Formula & Space group & Theory & Result \\
\hline
PbSi$_{4}$C & Imm2 & hybrid DFT (HSE06) & unit cell volume (Z = 2) 229.9 Å³ \\
CrIr7N16 & P1 & DFT (r2SCAN) & unit-cell volume 218.4 Å³; number of atoms in the cell 24 \\
GaCuSe$_{2}$ & R-3m & DFT (r2SCAN) & unit cell volume (hexagonal axes, Z = 3) 272.7 Å³ \\
LaLiOS & P4/nmm & PBE+D3(BJ) & cell volume (8 atoms) 135.6 Å³ \\
Bi$_{2}$Ge$_{2}$O$_{7}$ & C2/m & DFT-PBEsol & unit cell volume (22 atoms) 326.4 Å³ \\
CaN$_{2}$ & I4/mmm & r2SCAN+D3(BJ) & cell volume V (Z = 2) 74.67 Å³ \\
CrN & P-6m2 & LAK & unit cell volume 16.39 Å³; number of formula units Z 1 \\
PbRb$_{2}$O$_{3}$ & Cmc2$_{1}$ & r2SCAN+rVV10+SOC & unit cell volume 478.1 Å³; number of atoms in the cell 24; volume per atom 19.92 Å³ \\